tetragonal Pt3La5 (I4/mcm) | PBE | density: 9.50 g/cm3 | energy above the convex hull of competing phases: 64 meV per atom | atomisation energy per atom: 5.58 eV/atom | density of states at the Fermi energy: 1.24 per eV per atom
hexagonal Al3Ni2La (P6/mmm) | r2SCAN | density: 5.55 g/cm3 | energy above the convex hull of competing phases: 61 meV per atom | atomisation energy per atom: 4.60 eV/atom | density of states at the Fermi energy: 0.60 per eV per atom
LaBeO(BO3) (P3) | r2SCAN | density: 4.87 g/cm3 | energy above the convex hull of competing phases: 169 meV per atom | atomisation energy per atom: 6.68 eV/atom
hexagonal PdRaAs (P6_3/mmc) | r2SCAN | density: 8.15 g/cm3 | energy above the convex hull of competing phases: 10 meV per atom | atomisation energy per atom: 3.76 eV/atom | density of states at the Fermi energy: 0.61 per eV per atom
tetragonal ordered Cs0.5Li1.5HgS2 (I-4m2) | r2SCAN | density: 4.91 g/cm3 | energy above the convex hull of competing phases: 37 meV per atom | atomisation energy per atom: 2.80 eV/atom
orthorhombic Cu5FeBaAs2 (Pmm2) | r2SCAN+rVV10 | density: 7.17 g/cm3 | energy above the convex hull of competing phases: 50 meV per atom | atomisation energy per atom: 4.09 eV/atom | density of states at the Fermi energy: 0.21 per eV per atom
rhombohedral AcKO2 (R-3m) | r2SCAN | density: 6.14 g/cm3 | atomisation energy per atom: 5.29 eV/atom
orthorhombic VGaO4 (Cmcm) | r2SCAN | density: 4.46 g/cm3 | energy above the convex hull of competing phases: -23 meV per atom | atomisation energy per atom: 5.48 eV/atom
orthorhombic MnBa4O5 (Pmmn) | r2SCAN+U | density: 5.90 g/cm3 | energy above the convex hull of competing phases: 26 meV per atom
hexagonal WVB4 (P6/mmm) | r2SCAN | density: 9.33 g/cm3 | atomisation energy per atom: 6.65 eV/atom | density of states at the Fermi energy: 0.40 per eV per atom
PbCu2SiS4 (Pmn21) | r2SCAN+rVV10 | density: 5.05 g/cm3 | energy above the convex hull of competing phases: 40 meV per atom | atomisation energy per atom: 4.11 eV/atom [experimental value: PbCu2SiS4 (α, trigonal): density 5.0664 g/cm³ (calculated from X-ray cell)]
rhombohedral Al8CuNi4 (R-3m) | r2SCAN | density: 4.68 g/cm3 | energy above the convex hull of competing phases: 18 meV per atom | atomisation energy per atom: 4.48 eV/atom | density of states at the Fermi energy: 0.25 per eV per atom
orthorhombic AlNa3Sb2 (Ibam) | r2SCAN+rVV10 | density: 3.41 g/cm3 | energy above the convex hull of competing phases: 0 meV per atom | atomisation energy per atom: 2.61 eV/atom
LiEuBeF5 (P3) | r2SCAN | density: 5.01 g/cm3 | energy above the convex hull of competing phases: 63 meV per atom | atomisation energy per atom: 5.10 eV/atom
L12 InLa3 | r2SCAN | density: 6.73 g/cm3 | energy above the convex hull of competing phases: 6 meV per atom | atomisation energy per atom: 3.93 eV/atom | density of states at the Fermi energy: 1.18 per eV per atom
PbFCl-type EuOCl (P4/nmm) | r2SCAN | density: 6.33 g/cm3 | atomisation energy per atom: 5.00 eV/atom | density of states at the Fermi energy: 0.24 per eV per atom [experimental value: density 6.42 g/cm³]
cubic Al3Ca2O6 (I-43m) | r2SCAN | density: 2.35 g/cm3 | energy above the convex hull of competing phases: 55 meV per atom | atomisation energy per atom: 6.07 eV/atom
tetragonal GaZn5Nb2 (I4/mmm) | r2SCAN | density: 8.12 g/cm3 | energy above the convex hull of competing phases: -18 meV per atom | atomisation energy per atom: 3.16 eV/atom | density of states at the Fermi energy: 0.23 per eV per atom
Fe2MnSi (Fm-3m) | r2SCAN | density: 7.49 g/cm3 | energy above the convex hull of competing phases: 84 meV per atom | atomisation energy per atom: 4.49 eV/atom | density of states at the Fermi energy: 0.58 per eV per atom
tetragonal CrBe2O3 (P4_2/mmc) | r2SCAN+U | density: 3.94 g/cm3 | energy above the convex hull of competing phases: 73 meV per atom
orthorhombic SrTlI3 (Pnma) | r2SCAN+rVV10 | density: 5.25 g/cm3 | energy above the convex hull of competing phases: 22 meV per atom | atomisation energy per atom: 3.18 eV/atom
Ag3IBr2Cl2 (C2/m) | r2SCAN+D4 | density: 5.52 g/cm3 | energy above the convex hull of competing phases: 26 meV per atom
rhombohedral Ga2CaAs2 (R-3m) | r2SCAN | density: 4.77 g/cm3 | energy above the convex hull of competing phases: -25 meV per atom | atomisation energy per atom: 3.48 eV/atom [experimental value: Ga2CaAs2 (trigonal): density 4.793 g/cm³ (200 K, calculated from X-ray cell)]
cubic InPtTa (F-43m) | r2SCAN | density: 13.52 g/cm3 | energy above the convex hull of competing phases: 66 meV per atom | atomisation energy per atom: 5.82 eV/atom
cubic InTi3N (Pm-3m) | PBE | density: 6.11 g/cm3 | atomisation energy per atom: 5.55 eV/atom | density of states at the Fermi energy: 0.98 per eV per atom [experimental value: density 6.15 g/cm³ (cubic, X-ray density)]
Sr2HgCd (P4/mmm) | r2SCAN | density: 6.32 g/cm3 | energy above the convex hull of competing phases: 0 meV per atom | atomisation energy per atom: 1.74 eV/atom | density of states at the Fermi energy: 0.64 per eV per atom
tetragonal AgRbCl3 (I4/mmm) | r2SCAN+rVV10 | density: 3.86 g/cm3 | energy above the convex hull of competing phases: -31 meV per atom | atomisation energy per atom: 2.95 eV/atom | density of states at the Fermi energy: 0.21 per eV per atom
cubic TlF (P2_13) | r2SCAN+rVV10 | density: 9.10 g/cm3 | energy above the convex hull of competing phases: 30 meV per atom | atomisation energy per atom: 3.48 eV/atom [experimental value: TlF (Pbcm): cohesive energy 582 kJ/mol (heats of formation); TlF (α): density 8.36 g/cm³]
tetragonal Fe2ThSi2 (I4/mmm) | r2SCAN | density: 8.08 g/cm3 | atomisation energy per atom: 5.46 eV/atom | density of states at the Fermi energy: 0.482 per eV per atom
monoclinic ordered Mg0.25Cd0.75Se0.5Te0.375S0.125 (Cm) | PBEsol | density: 5.147 g/cm3 | avg. NN distance rNN: 2.606 Å | a-axis lattice constant: 14.24 Å | b lattice parameter: 8.717 Å | lattice constant c: 10.38 Å | β angle of the conventional unit cell: 133.3 deg
CaO2H2-II | r2SCAN+rVV10 | density: 2.65 g/cm3 | energy above the convex hull of competing phases: 12 meV per atom | atomisation energy per atom: 4.56 eV/atom [experimental value: CaO2H2 (P-3m1): cohesive energy 2097.9 kJ/mol (298.15 K, enthalpy of atomisation at 298 K); CaO2H2 (portlandite (CdI2 type), P-3m1): density 2.2415 g/cm³ (299 K, X-ray density)]
tetragonal TaAs2 (I4/mmm) | PBEsol | density: 11.20 g/cm3 | avg. NN distance rNN: 2.759 Å | a-axis lattice constant: 3.399 Å | lattice constant c: 8.485 Å | avg. NN distance at the As site (8 neighbors): 2.790 Å [experimental value: TaAs2 (NbAs2 type, C2/m): density 10.34 g/cm³ (X-ray density, X-ray diffraction)]